Calculated properties

optB88-vdW run on Ba2IrZnN (space group P4/mmm) finished: unit-cell volume (Z = 1) = 125.4 Å³, volume per atom = 25.09 Å³
PET-OMat-S (machine-learned potential) run on Cu2HgGeS3Te (space group Cm) finished: cell volume V = 359.6 Å³, number of atoms in the cell = 16
r2SCAN+U run on AgMn3O6 (space group P2/m) finished: cell volume V = 276.4 Å³, number of formula units Z = 2
SCAN run on Zn2SeTe (space group P3m1) finished: conventional cell volume = 100.8 Å³, number of atoms in the cell = 4
r2SCAN+rVV10 run on BP2 (space group Cmc21) finished: unit cell volume (Z = 8) = 346.6 Å³
rigid-ion Morse (force field) run on SiGeO4 (space group Cmmm) finished: volume of the conventional unit cell (12 atoms) = 106.4 Å³
r²SCAN run on Ca5AuSi2 (space group I4/mcm) finished: unit cell volume (Z = 4) = 872.3 Å³
PET-OMat-S (machine-learned potential) run on In (space group Fm-3m) finished: cell volume (4 atoms) = 110.1 Å³, volume per atom = 27.52 Å³
GGA-PBEsol run on NbPSe (space group C2/m) finished: unit cell volume (Z = 4) = 203.9 Å³
SOGGA run on SnSiC (space group P-3m1) finished: conventional cell volume = 104.9 Å³, number of formula units Z = 2
LDA run on ordered InP0.5As0.5 (space group P-4m2) finished: cell volume = 103.4 Å³, number of atoms in the cell = 4, volume per atom = 25.85 Å³
PET-OMAD-S+D3(BJ) (machine-learned potential) run on Cu3VSTe3 (space group R3m) finished: cell volume (hexagonal axes) = 517.0 Å³, number of formula units Z = 3
r2SCAN+rVV10 run on Sr2BiGeS5 (space group Cmc21) finished: cell volume V (Z = 4) = 886.3 Å³, volume per atom = 24.62 Å³
r2SCAN+rVV10 run on CuGaSnSe4 (space group I-4) finished: cell volume V = 345.8 Å³, number of atoms in the cell = 14
r²SCAN run on AgVF6 (space group Ia-3) finished: unit cell volume (64 atoms) = 830.7 Å³
r²SCAN run on jeremejevite (Al6(BO3)5F3) finished: unit cell volume (Z = 2) = 518.5 Å³
GGA-PBEsol run on La2Cr2C3 (space group C2/m) finished: unit cell volume = 205.8 Å³, number of formula units Z = 2
r²SCAN run on Mg2Sc2Au2AgZn (space group P-4m2) finished: conventional cell volume = 145.6 Å³, number of formula units Z = 1
r2SCAN+U+rVV10 run on Ni2MnO6 (space group P-31m) finished: unit cell volume = 89.46 Å³, number of atoms in the cell = 9, volume per atom = 9.940 Å³
HSE06+D3 run on AuAlClBr3 (space group P1) finished: volume of the unit cell (Z = 1) = 203.2 Å³
r²SCAN run on anti-CdI2-type Ti2O finished: cell volume (3 atoms) = 36.30 Å³
r²SCAN run on Gd2Zr2O5Se2 (space group I4/mmm) finished: unit cell volume = 389.4 Å³, number of atoms in the cell = 22
r²SCAN run on BaV3NS4 (space group C2/m) finished: cell volume = 341.8 Å³, number of atoms in the cell = 18
optB86b-vdW run on Rb2InScS4 (space group P-3m1) finished: cell volume (8 atoms) = 196.2 Å³